Calculated properties

Q: What does PBE+U give for ilmenite nickel titanium oxide in No. 148?
A: The volume of the conventional unit cell (hexagonal axes) is 311.4 Å³ and the number of formula units Z is 6.

Task: estimate the PBEsol result for GeHf3O8 in No. 65.
Answer: volume of the conventional unit cell (24 atoms) 245.4 Å³ and volume per atom 10.23 Å³

Q: What does WC give for delta-titanium mononitride?
A: The volume of the conventional unit cell is 74.87 Å³, the number of atoms in the cell is 8 and the volume per atom is 9.359 Å³.

Task: estimate the r2SCAN-L result for P2PtSi in No. 115.
Answer: volume of the conventional unit cell 73.49 Å³ and number of atoms in the cell 4

Q: What does r2SCANh give for ordered Ag2Sn0.25Ge0.75SeS2 in No. 8?
A: The volume of the conventional unit cell is 1153 Å³ and the number of atoms in the cell is 48.

Q: What does r2SCAN+D3(BJ) give for Sb3Te4 in No. 166?
A: The volume of the conventional unit cell (hexagonal axes, 21 atoms) is 670.9 Å³ and the volume per atom is 31.95 Å³.

Task: estimate the PBE result for Ge4Mn6Si2Sm in No. 191.
Answer: volume of the conventional unit cell 187.1 Å³ and number of atoms in the cell 13

Q: What does r2SCAN+rVV10 give for As4Te3S in C2/c?
A: The volume of the conventional unit cell is 957.4 Å³ and the number of formula units Z is 4.

Task: estimate the PBE result for ZrGeO4 (zirconium germanate) in No. 14.
Answer: volume of the conventional unit cell (Z = 2) 136.2 Å³ and volume per atom 11.35 Å³

Q: What does LDA give for ordered Cs2AuSb0.5As0.5 in No. 38?
A: The volume of the conventional unit cell (16 atoms) is 557.7 Å³ and the volume per atom is 34.85 Å³.

Task: estimate the r²SCAN result for Fe5Hf6Rh in No. 71.
Answer: volume of the conventional unit cell 379.4 Å³, number of atoms in the cell 24 and volume per atom 15.81 Å³

Task: estimate the optB88-vdW result for GaSnSrZn2 in No. 44.
Answer: volume of the conventional unit cell (10 atoms) 233.9 Å³

Q: What does r²SCAN give for NbPSe in Immm?
A: The volume of the conventional unit cell (Z = 4) is 211.2 Å³.

Q: What does HSE06 give for CaMgN12 in F222?
A: The volume of the conventional unit cell (Z = 4) is 688.1 Å³ and the volume per atom is 12.29 Å³.

Task: estimate the r2SCAN+U result for CaO8V4 in No. 12.
Answer: volume of the conventional unit cell 329.7 Å³ and number of atoms in the cell 26

Task: estimate the PBEsol result for In2GaAlAs3P in Cm.
Answer: volume of the conventional unit cell (16 atoms) 394.0 Å³

Task: estimate the HSE06+D3 result for AsN71W4 in No. 1.
Answer: volume of the conventional unit cell (76 atoms) 1152 Å³

Q: What does LDA give for AuBiO4 in No. 82?
A: The volume of the conventional unit cell (12 atoms) is 178.9 Å³.

Q: What does PBEsol give for Ir3NiSc4 in No. 139?
A: The volume of the conventional unit cell (16 atoms) is 256.3 Å³.

Q: What does WC give for CGePb2 in No. 160?
A: The volume of the conventional unit cell (hexagonal axes, Z = 3) is 306.8 Å³ and the volume per atom is 25.57 Å³.

Q: What does HSE06 give for GeO6Ti2 in No. 70?
A: The volume of the conventional unit cell is 795.6 Å³ and the number of formula units Z is 8.

Q: What does PBEsol give for Ni2PdSn4 in No. 166?
A: The volume of the conventional unit cell (hexagonal axes, Z = 3) is 394.4 Å³.

Task: estimate the PET-MAD-S 1.6 (machine-learned potential) result for N3Sc2Y in No. 164.
Answer: volume of the conventional unit cell 74.36 Å³ and number of formula units Z 1

Task: estimate the MACE-MPA-0 (machine-learned potential) result for Ge2Sb3ScSe8 in No. 21.
Answer: volume of the conventional unit cell (28 atoms) 727.5 Å³

Task: estimate the WC result for cubic barium disilicide.
Answer: volume of the conventional unit cell 300.5 Å³ and number of formula units Z 4

Q: What does r²SCAN give for Nb3S3Se in No. 176?
A: The volume of the conventional unit cell is 287.7 Å³, the number of formula units Z is 2 and the volume per atom is 20.55 Å³.

Q: What does rVV10 give for FeCo2PtN in P4/mmm?
A: The volume of the conventional unit cell (5 atoms) is 57.22 Å³.

Task: estimate the PBE result for ordered Ta0.25Nb0.75P in No. 12.
Answer: volume of the conventional unit cell 262.5 Å³ and number of atoms in the cell 16

Q: What does r²SCAN give for As6Ru7Ti4 in No. 229?
A: The volume of the conventional unit cell is 505.6 Å³ and the number of formula units Z is 2.

Q: What does r2SCAN+rVV10 give for Li2CO3 (lithium carbonate) in No. 8?
A: The volume of the conventional unit cell is 110.2 Å³ and the number of atoms in the cell is 12.

Q: What does r²SCAN give for Ag2KNaSe2 in No. 164?
A: The volume of the conventional unit cell is 147.1 Å³, the number of formula units Z is 1 and the volume per atom is 24.51 Å³.

Q: What does r2SCAN+rVV10 give for Cu2HgO4Sn2 in No. 1?
A: The volume of the conventional unit cell (Z = 8) is 968.4 Å³.